DFT results

crystal & space group & method & remark & result \\
\hline
tetragonal ScCrGa$_2$ intermetallic & P4/mmm, No. 123 & DFT-LDA & not the ground state & unit-cell volume (Z = 1) 60.21 Å³; volume per atom 15.05 Å³ \\
monoclinic Ge$_2$SSe & Pm, No. 6 & rVV10 & - & unit-cell volume 379.0 Å³; number of formula units Z 4 \\
Ba3Ti2S6 & I4/mmm & GGA-PBEsol & - & unit-cell volume (22 atoms) 540.1 Å³ \\
T′-phase neodymium copper oxide & - & GGA-PBE & - & unit-cell volume 195.7 Å³; number of atoms in the cell 14 \\
orthorhombic In$_4$GaScN$_6$ (indium gallium scandium nitride) & Pmm2, No. 25 & HSE & - & unit-cell volume (Z = 1) 174.9 Å³ \\
trigonal RbLiMoO$_4$ (lithium rubidium molybdate) & P3, No. 143 & r²SCAN+U & - & unit-cell volume 122.3 Å³; number of atoms in the cell 7 \\
rhombohedral PtWSe$_4$ (platinum tungsten selenide) & R$\bar{3}$m, No. 166 & r²SCAN+rVV10 & - & unit-cell volume (hexagonal axes) 397.7 Å³; number of atoms in the cell 18 \\
orthorhombic K$_2$Zn$_3$S$_4$ (potassium zinc sulfide) & Ibam, No. 72 & r²SCAN+rVV10 & - & unit-cell volume 799.9 Å³; number of atoms in the cell 36 \\
tetragonal BaMg$_2$MnS$_4$ (barium magnesium manganese sulfide) & I$\bar{4}$2m, No. 121 & r²SCAN & - & unit-cell volume 382.6 Å³; number of formula units Z 2; volume per atom 23.91 Å³ \\
hexagonal GaSe (gallium(II) selenide) & P6$_3$/mmc, No. 194 & PBE+D4 & - & unit-cell volume (Z = 2) 81.74 Å³ \\
cubic HfOS (hafnium oxysulfide) & P2$_1$3, No. 198 & GGA-PBEsol & - & unit-cell volume 178.4 Å³; number of atoms in the cell 12; volume per atom 14.87 Å³ \\
CaPt3P & P4/nmm & r²SCAN+rVV10 & - & unit-cell volume (Z = 2) 173.9 Å³ \\